## BaPtCd3 (space group I4mm, no. 107), same cell size and shape as BaPtIn3
DFT (PBEsol) results
lowest optical-branch frequency at the BZ center (negative for an imaginary mode): 34.96 cm^-1

## Cd3Ir2Ag (space group P4/mmm, no. 123)
DFT (r2SCAN) results
lowest optical-branch frequency at the BZ center (negative for an imaginary mode): 74.17 cm^-1

## Sc2NbSiO7 (space group Cm), on the lattice of Sc2NbVO7
PET-OMat-S (machine-learned potential) results
lowest optical-branch frequency at the BZ center (negative for an imaginary mode): 89.38 cm^-1

## SrRhGeSi2 (space group I4mm, no. 107)
hybrid DFT (HSE06) results
lowest optical-branch frequency at the BZ center (negative for an imaginary mode): 119.5 cm^-1

## BaZnAsF (space group P4/nmm)
DFT (PBEsol) results
lowest optical-branch frequency at the BZ center (negative for an imaginary mode): 38.32 cm^-1
average lattice thermal conductivity at 300 K: 4.249 W m⁻¹ K⁻¹
phonon thermal conductivity perpendicular to the c-axis at 300 K: 4.596 W m⁻¹ K⁻¹
κl,avg (300 K, no isotope scattering): 4.274 W m⁻¹ K⁻¹

## orthorhombic lanthanum tantalate
DFT (r2SCAN) results
lowest optical-branch frequency at the BZ center (negative for an imaginary mode): 54.44 cm^-1

## TiTa4Mo (space group C2/m, no. 12), +1.5% [100] uniaxial strain
DFT (r2SCAN) results
lowest optical-branch frequency at the BZ center (negative for an imaginary mode): 101.0 cm^-1

## LiK2BiBr6 (space group R3)
WC results
lowest optical-branch frequency at the BZ center (negative for an imaginary mode): 25.97 cm^-1

## RaS2 (space group C2/c, no. 15), -1.6% isotropic strain within the (001) plane
DFT (PBEsol) results
lowest optical-branch frequency at the BZ center (negative for an imaginary mode): 49.73 cm^-1

## Ge3Si2C (space group P3m1, no. 156), +0.5% isotropic strain within the (10-10) plane
GFN1-xTB (tight binding) results
lowest optical-branch frequency at the BZ center (negative for an imaginary mode): 56.71 cm^-1

## Sc6AlN7 (space group I4/mmm, no. 139)
DFT (PBEsol) results
lowest optical-branch frequency at the BZ center (negative for an imaginary mode): 19.64 cm^-1

## Sc4InGeC2 (space group P-6m2, no. 187)
DFT (PBEsol) results
lowest optical-branch frequency at the BZ center (negative for an imaginary mode): 61.30 cm^-1